r2SCAN+rVV10 run on Fr2NaHoCl6 in Fm-3m finished: volume of the unit cell = 1216 Å³, number of atoms in the cell = 40
LDA run on silver(II) oxide in #131 finished: volume of the unit cell (4 atoms) = 55.04 Å³
r2SCAN+D3(BJ) run on Ag6As2O6SeS in #146 finished: volume of the unit cell (hexagonal axes) = 814.8 Å³, number of atoms in the cell = 48
PET-OMat-S (machine-learned potential) run on V2AlZn5 in C222 finished: volume of the unit cell (Z = 2) = 235.9 Å³, volume per atom = 14.74 Å³
PET-MAD-S 1.6 (machine-learned potential) run on AgCu in R-3m finished: volume of the unit cell (hexagonal axes, Z = 3) = 87.32 Å³
r²SCAN run on K7Li5Ba5Zn6GeF36 in #8 finished: volume of the unit cell = 1615 Å³, number of formula units Z = 2
PBEsol run on AlBP2 in P-4m2 finished: volume of the unit cell (Z = 1) = 62.82 Å³
PBEsol run on TiGeSi in #22 finished: volume of the unit cell (24 atoms) = 352.2 Å³, volume per atom = 14.68 Å³
r²SCAN run on Tl2SnS3 in #36 finished: volume of the unit cell = 693.6 Å³, number of atoms in the cell = 24
r²SCAN run on Ta2NbSb in #40 finished: volume of the unit cell = 293.8 Å³, number of atoms in the cell = 16
PBEsol run on cadmium stannate in #55 finished: volume of the unit cell (Z = 2) = 176.8 Å³, volume per atom = 12.63 Å³
r2SCAN+rVV10 run on C4H14CoN2O6P2 in #15 finished: volume of the unit cell (116 atoms) = 1063 Å³, volume per atom = 9.160 Å³
r2SCAN+rVV10 run on Eu5In2Sb6 in #55 finished: volume of the unit cell (Z = 2) = 819.8 Å³
r²SCAN run on ScGe3 in #221 finished: volume of the unit cell = 72.20 Å³, number of formula units Z = 1, volume per atom = 18.05 Å³
r²SCAN run on Al3P2As in #44 finished: volume of the unit cell = 254.9 Å³, number of atoms in the cell = 12
LDA run on body-centered tetragonal indium finished: volume of the unit cell = 49.31 Å³, number of atoms in the cell = 2
PET-OMAD-S+D3(BJ) (machine-learned potential) run on ordered Cd0.2Hg0.8Te in #119 finished: volume of the unit cell (20 atoms) = 665.7 Å³
r²SCAN run on BaPbSe2 in P4/mmm finished: volume of the unit cell (Z = 1) = 132.5 Å³
PBEsol run on CuAu-ordered Ga2AsSb finished: volume of the unit cell = 102.4 Å³, number of formula units Z = 1
MACE-MPA-0 (machine-learned potential) run on Ge2Si2C in #160 finished: volume of the unit cell (hexagonal axes, Z = 6) = 517.7 Å³, volume per atom = 17.26 Å³
r²SCAN run on LiNiAl5 in #123 finished: volume of the unit cell = 107.4 Å³, number of atoms in the cell = 7
r²SCAN run on TaIrCu4 in #216 finished: volume of the unit cell (24 atoms) = 301.2 Å³
r²SCAN run on EuCuOSe in #129 finished: volume of the unit cell = 140.6 Å³, number of formula units Z = 2
PBEsol run on anti-CdI2-type dititanium oxide finished: volume of the unit cell = 35.67 Å³, number of atoms in the cell = 3, volume per atom = 11.89 Å³